Computed values

| Compound | Space group | Case | Method | Remark | Result |
|---|---|---|---|---|---|
| calcium zinc phosphide (Ca<sub>2</sub>ZnP<sub>2</sub>) | Cmc2<sub>1</sub>, No. 36 | electrons | HSE06 + SOC | - | S (300 K, doping 1e+18 cm⁻³) -408 μV/K; S (300 K, doping 1e+19 cm⁻³) -218 μV/K; S (300 K, doping 1e+20 cm⁻³) -72 μV/K; S (300 K, doping 1e+21 cm⁻³) -40 μV/K |
| Be<sub>2</sub>GeSiAs<sub>4</sub> | I-4, No. 82 | electrons | r2SCAN + SOC | The undoped crystal's own electrons and holes change the coefficient by 10 μV/K or more up to 10¹⁸ per cm³ at 900 K, and the second set's often at heavier doping and lower temperature too. Those values hang on the gap, and on giving electrons and holes the same relaxation time. r2SCAN usually makes a gap too narrow. HSE06 gives these bands a gap of 1.15 eV | S (300 K, doping 1e+18 cm⁻³) -348 μV/K; S (300 K, doping 1e+19 cm⁻³) -165 μV/K; S (300 K, doping 1e+20 cm⁻³) -50 μV/K |
| C18H26K2N2O4S4 | P-1 | electrons | r2SCAN + SOC | - | S (300 K, doping 1e+18 cm⁻³) -687 μV/K; S (300 K, doping 1e+19 cm⁻³) -489 μV/K; S (300 K, doping 1e+20 cm⁻³) -290 μV/K; S (300 K, doping 1e+21 cm⁻³) -85 μV/K |
| Bi2MgF12 | P-1 | electrons | HSE06 + SOC | - | S (300 K, doping 1e+18 cm⁻³) -485 μV/K; S (300 K, doping 1e+19 cm⁻³) -290 μV/K; S (300 K, doping 1e+20 cm⁻³) -118 μV/K; S (300 K, doping 1e+21 cm⁻³) -29 μV/K |
| scandium ruthenium phosphide (ScRuP) | P-62m, No. 189 | holes | r2SCAN + SOC | The undoped crystal's own electrons and holes change the coefficient by 10 μV/K or more up to 10²¹ per cm³ at 300 K, up to 10²¹ at 600 K and up to 10²¹ at 900 K, and the second set's often at heavier doping and lower temperature too. Those values, of which some even have their sign reversed, hang on the overlap, and on giving electrons and holes the same relaxation time. r2SCAN can close a real gap. HSE06 gives these bands no gap | S (300 K, doping 1e+18 cm⁻³) -1 μV/K; S (300 K, doping 1e+19 cm⁻³) -1 μV/K; S (300 K, doping 1e+20 cm⁻³) -1 μV/K; S (300 K, doping 1e+21 cm⁻³) -2 μV/K |
| GeAsTe<sub>3</sub> | P-31m, No. 162 | holes | r2SCAN + SOC | The undoped crystal's own electrons and holes change the coefficient by 10 μV/K or more up to 10¹⁹ per cm³ at 600 K and up to 10²⁰ at 900 K, and the second set's often at heavier doping and lower temperature too. Those values, of which some even have their sign reversed, hang on the gap, and on giving electrons and holes the same relaxation time. r2SCAN usually makes a gap too narrow. HSE06 gives these bands a gap of 0.53 eV | S (300 K, doping 1e+18 cm⁻³) 543 μV/K; S (300 K, doping 1e+19 cm⁻³) 346 μV/K; S (300 K, doping 1e+20 cm⁻³) 155 μV/K; S (300 K, doping 1e+21 cm⁻³) 34 μV/K |
| magnesium molybdate | Cmcm, No. 63 | electrons | HSE06 + SOC | The electrons are so heavy that they may hop rather than move in bands, which the calculation assumes | S (300 K, doping 1e+18 cm⁻³) -821 μV/K; S (300 K, doping 1e+19 cm⁻³) -623 μV/K; S (300 K, doping 1e+20 cm⁻³) -425 μV/K; S (300 K, doping 1e+21 cm⁻³) -232 μV/K |
| BaCa<sub>6</sub>O(PO<sub>4</sub>)<sub>4</sub> | R-3m, No. 166 | holes | HSE06 + SOC | The holes are so heavy that they may hop rather than move in bands, which the calculation assumes | S (300 K, doping 1e+18 cm⁻³) 813 μV/K; S (300 K, doping 1e+19 cm⁻³) 614 μV/K; S (300 K, doping 1e+20 cm⁻³) 415 μV/K; S (300 K, doping 1e+21 cm⁻³) 211 μV/K |